Simulation summary

Crystal & Symmetry & Method & Remark & Result \\
\hline
K4Cr3O6Br7 & P-1 & DFT (r2SCAN) & - & unit-cell volume (20 atoms) 516.8 Å³; volume per atom 25.84 Å³ \\
Ba2CuZn & P63/mmc & r²SCAN+rVV10 & - & unit cell volume 295.3 Å³; number of formula units Z 2 \\
PbSn2HgTe4 & Cmmm & DFT-PBEsol & - & volume of the unit cell 489.0 Å³; number of atoms in the cell 16 \\
Se5 Zr1 & Cmcm & rVV10 & - & unit cell volume 650.9 Å³; number of atoms in the cell 24 \\
Au4 Ge1 & I4/m & r²SCAN+SOC & - & unit cell volume 174.8 Å³; number of formula units Z 2; volume per atom 17.48 Å³ \\
Cd3 Hg1 Pt4 & I4/mmm & HSE12 & - & unit cell volume 274.0 Å³; number of formula units Z 2 \\
Ag1 In8 La2 & P4/mmm & revTPSS & - & cell volume V (Z = 1) 277.6 Å³ \\
Na2Ag3Sb5Te10 & C2/m & DFT (r2SCAN) & - & conventional cell volume (40 atoms) 1189 Å³ \\
C7 Th1 & C2/m & r²SCAN+rVV10 & - & conventional cell volume 342.4 Å³; number of formula units Z 4; volume per atom 10.70 Å³ \\
Hf8Ni4As3P & Cm & DFT-PBEsol & - & conventional cell volume 527.4 Å³; number of formula units Z 2 \\
Ga1 In1 O4 Zn1 & R3m & DFT (r2SCAN) & - & unit cell volume (hexagonal axes, 21 atoms) 244.4 Å³ \\
C1 Ga1 Nb1 Ti1 & P-3m1 & SCAN+rVV10 & - & unit cell volume 111.0 Å³; number of atoms in the cell 8; volume per atom 13.87 Å³ \\
Ag2FeSnS4 & Pm & r²SCAN+rVV10 & - & cell volume V (Z = 2) 351.4 Å³; volume per atom 21.96 Å³ \\
Mg3 Sc1 & Pm-3m & PBE+U & - & unit-cell volume (4 atoms) 92.21 Å³ \\
B1 N2 Na1 Zn1 & I-4m2 & hybrid DFT (HSE06) & - & unit-cell volume 119.9 Å³; number of atoms in the cell 10 \\
3R-MoSSe & - & GFN1-xTB (tight binding) & doubtful: it relaxed to a cell whose proportions differ from the given one's by over 8% & volume of the conventional unit cell (hexagonal axes) 169.2 Å³; number of formula units Z 3 \\
Pt3Cu5 & P4mm & DFT-PBEsol & - & unit-cell volume (Z = 1) 103.1 Å³ \\
Cd1 Ga4 Sb4 Se1 & R3m & BEEF-vdW & - & unit cell volume (hexagonal axes, Z = 3) 919.1 Å³ \\
Be1 O4 Te1 & I-4 & hybrid DFT (HSE06) & - & volume of the conventional unit cell (12 atoms) 184.6 Å³ \\
C1 Ge1 Si4 & Cm & r²SCAN+SOC & - & conventional cell volume 201.3 Å³; number of atoms in the cell 12 \\
Cs3 F6 Rh1 & R-3 & DFT-PBEsol & - & unit cell volume (hexagonal axes) 628.6 Å³; number of formula units Z 3; volume per atom 20.95 Å³ \\
Ge2 Os1 & C2/m & DFT (r2SCAN) & - & unit-cell volume 188.4 Å³; number of formula units Z 4 \\
F3 K3 Nb1 O3 Tl1 & I4mm & r²SCAN+rVV10 & - & cell volume V 378.6 Å³; number of formula units Z 2 \\
Ag1 Sn1 Sr2 & C2 & DFT (r2SCAN) & - & unit-cell volume (Z = 2) 267.4 Å³; volume per atom 33.42 Å³ \\
Al1 B2 & P6/mmm & PET-MAD-S 1.6 (machine-learned potential) & - & cell volume 25.10 Å³; number of formula units Z 1 \\
hexagonal diamond Si & P6$_{3}$/mmc & PET-OMat-S (machine-learned potential) & - & unit-cell volume (4 atoms) 81.68 Å³ \\
AuAl & Pnma & DFT (r2SCAN) & - & unit-cell volume (8 atoms) 138.1 Å³ \\
ilmenite-type MnSnO$_{3}$ & R-3 & DFT-PBE & - & unit cell volume (hexagonal axes, Z = 6) 372.0 Å³ \\
C1 Ti2 Zr1 & P6$_{3}$/mmc & DFT (r2SCAN) & - & cell volume V 125.0 Å³; number of atoms in the cell 8; volume per atom 15.63 Å³ \\
Na2 Rh1 & Fm-3m & optPBE-vdW & - & volume of the conventional unit cell (12 atoms) 320.5 Å³; volume per atom 26.71 Å³ \\
Rh3SbTe5 & Pnma & r²SCAN+rVV10 & - & volume of the unit cell 844.9 Å³; number of atoms in the cell 36 \\
Br1 Ca4 Cl1 F6 & Pm & DFT-PBEsol & - & volume of the conventional unit cell (12 atoms) 205.2 Å³ \\